Computed values

| crystal | space group | theory | result |
|---|---|---|---|
| parawollastonite-type cadmium metasilicate | - | B3LYP | cell volume (Z = 12) 789.0 Å³ |
| Sn | I-43m | HSE06 | cell volume (46 atoms) 1770 Å³ |
| CrAu5 | Pm | HSE06 | cell volume 104.2 Å³; number of atoms in the cell 6; volume per atom 17.37 Å³ |
| FeZn2Al6 | P-62m | PBEsol | cell volume 132.0 Å³; number of atoms in the cell 9; volume per atom 14.66 Å³ |
| ScCo2Hf | Fm-3m | r2SCAN | cell volume 248.8 Å³; number of formula units Z 4 |
| Zr2TaAu2 | I4/mmm | HSE12 | cell volume 193.9 Å³; number of atoms in the cell 10 |
| BaRuPoO6 | P312 | r2SCAN | cell volume 147.6 Å³; number of formula units Z 1 |
| Hf3Zr3AuSn | R3 | PET-OMat-S (machine-learned potential) | cell volume (hexagonal axes) 511.1 Å³; number of atoms in the cell 24 |